First-principles data

DFT-r2SCAN run on K2NiF4-type Ba2RuO4 [I4/mmm] finished: energy above hull (E_hull) = 0.0 meV atom⁻¹, atomisation energy per atom = 5.40 eV per atom, DOS at the Fermi level = 0.29 per eV per atom, Sommerfeld parameter γ from the bare DOS at EF = 4.76 mJ/(mol K²), crystal density = 6.81 g/cm3
r²SCAN+rVV10 run on Ba2Ag3InSb4 [P-4m2] finished: energy above hull (E_hull) = 44 meV atom⁻¹, atomisation energy per atom = 3.34 eV per atom, DOS at the Fermi level = 0.22 per eV per atom, Sommerfeld parameter γ from the bare DOS at EF = 5.2 mJ/(mol K²), crystal density = 7.09 g/cm3, ΔEf with SOC = -0.567 eV per atom
DFT-r2SCAN run on BaCoAuP [P4/nmm] finished: energy above hull (E_hull) = 85 meV atom⁻¹, atomisation energy per atom = 4.15 eV per atom, DOS at the Fermi level = 0.57 per eV per atom, Sommerfeld parameter γ from the bare DOS at EF = 5.32 mJ/(mol K²), crystal density = 8.22 g/cm3, ΔEf with SOC = -0.758 eV per atom
DFT-r2SCAN run on Y3AgGa2 [P4/mmm] finished: energy above hull (E_hull) = 75 meV atom⁻¹, atomisation energy per atom = 4.03 eV per atom, DOS at the Fermi level = 0.64 per eV per atom, Sommerfeld parameter γ from the bare DOS at EF = 9.12 mJ/(mol K²), crystal density = 6.15 g/cm3
DFT-r2SCAN run on Fr2CmO3 [Cmc21] finished: energy above hull (E_hull) = 0.0 meV atom⁻¹, DOS at the Fermi level = 0.58 per eV per atom, Sommerfeld parameter γ from the bare DOS at EF = 1.65 ×10⁻⁴ k_B/K per atom, crystal density = 8.23 g/cm3, net magnetisation = 6 μB per formula unit, ΔEf with SOC = -2.138 eV per atom
DFT-r2SCAN run on Cs2Pt3PaO12 [R-3m] finished: energy above hull (E_hull) = 85 meV atom⁻¹, atomisation energy per atom = 4.58 eV per atom, DOS at the Fermi level = 0.41 per eV per atom, Sommerfeld parameter γ from the bare DOS at EF = 17.3 mJ/(mol K²), crystal density = 7.36 g/cm3, ΔEf with SOC = -1.349 eV per atom
DFT-r2SCAN run on YbRu2Ge2 [I4/mmm] finished: energy above hull (E_hull) = 0.0 meV atom⁻¹, atomisation energy per atom = 5.09 eV per atom, DOS at the Fermi level = 1.15 per eV per atom, Sommerfeld parameter γ from the bare DOS at EF = 13.60 mJ/(mol K²), crystal density = 9.76 g/cm3, ΔEf with SOC = -0.623 eV per atom
DFT-r2SCAN run on Ca3Ga2 [P4/mbm] finished: energy above hull (E_hull) = 49 meV atom⁻¹, atomisation energy per atom = 2.80 eV per atom, DOS at the Fermi level = 0.65 per eV per atom, Sommerfeld parameter γ from the bare DOS at EF = 7.60 mJ/(mol K²), crystal density = 3.07 g/cm3